Q: What does r2SCAN meta-GGA give for SrAlP in Pnma?
A: The Sr 4d PDOS at E_F (states/eV/Sr atom) is 0.043, the Al 3p PDOS at E_F (states/eV/Al atom) is 0.065 and the P 3p PDOS at E_F (states/eV/P atom) is 0.020.

Task: estimate the r2SCAN meta-GGA result for the (110) surface of Ge1 Li2 S4 Sr1 in I4̄2m, no. 121 (top layer a half layer of Li, then S, from the bulk band edges).
Answer: surface EA 2.92 eV

In the lab, unstrained KNbO3 (Amm2) shows a static permittivity of 700 (293 K, approximate value).
Q: What does r2SCAN meta-GGA give for rhombohedral perovskite KNbO₃ (under biaxial strain of +2% in the (0001) plane)?
A: The ε(0) is 26.1.

Task: estimate the r2SCAN+rVV10 result for Al1 Se3 Y1 in Cmc2₁, no. 36 (T = 600 K).
Answer: grain-interior phonon thermal conductivity parallel to a at 100 nm grain size 2.5 W m⁻¹ K⁻¹, lattice thermal conductivity along the b axis within a single 100 nm grain 0.28 W m⁻¹ K⁻¹ and lattice thermal conductivity κ_L of an individual 100 nm crystallite along the c axis 1.4 W m⁻¹ K⁻¹

Task: estimate the DFT (PBEsol) result for Cr3Si-type Nb₃Si (under biaxial strain of -2.4% in the (111) plane).
Answer: optical reflectance for 589 nm light 56.38 %, optical constant n at 589 nm 3.641, imaginary refractive index (589 nm) 3.442, optical constant n at 193 nm 1.886 and imaginary refractive index (193 nm) 2.488

Q: What does r2SCAN meta-GGA give for the (001) surface of Sr3Ga2O6 in P21/c?
A: The surface energy is 0.64 J m-2.

Q: What does r2SCAN meta-GGA give for B1 Fe1 Mo1 in Pnma, no. 62?
A: The maximum integrated spin magnetization within an atomic sphere is 2.15 μB and the energy change from the most favourable altermagnetic order to the most favourable competing order is -1.3 meV per magnetic atom.

Task: estimate the r2SCAN with spin–orbit coupling result for p-type carriers in CaS₂O₃·6H₂O in P1̄, no. 2 (remark: The holes are so heavy that they may hop rather than move in bands, which the calculation assumes).
Answer: maximum S²σ/τ at 300 K 1.8 ×10¹⁰ W/(m K² s), maximum S²σ/τ at 600 K 1.6 ×10¹⁰ W/(m K² s) and maximum S²σ/τ at 900 K 1.4 ×10¹⁰ W/(m K² s)

Q: What does r2SCAN meta-GGA give for Ag1 Au2 Rh1 Sc4 in R3̄m, no. 166?
A: The volume-normalised absorption cross-section of a small spherical particle in water over 400–700 nm is 26 μm²/μm³ and the volume-normalised absorption cross-section of a small spherical particle in water over 700–1350 nm is 7.9 μm²/μm³.

Task: estimate the r2SCAN+U result for B1 Mn1 O4 Sr1 in Pnma, no. 62.
Answer: bulk modulus divided by modulus of rigidity 2.22, v_l 6.48 km/s, transverse elastic wave velocity v_t 3.44 km/s, mean sound speed 3.84 km/s, Θ_D 502 K and amorphous limit of the lattice thermal conductivity 1.4 W m⁻¹ K⁻¹

Q: What does r2SCAN meta-GGA give for Cd1 O6 Sr2 U1 in P2₁/c, no. 14?
A: The phonon cutoff frequency is 718 cm-1, the phonon band centre is 268 cm-1, the Debye temperature from the mean lattice vibrational frequency is 515 K, the largest phonon DOS gap is 46 cm-1, the zero-point energy is 49.9 meV atom⁻¹ and the specific isochoric heat capacity c_v at T = 298 K is 0.340 J/(g K).

Task: estimate the r2SCAN meta-GGA result for the (001) surface of NaYMgWO6 in P21 (remark: may be polar).
Answer: surface energy 1.85 J m-2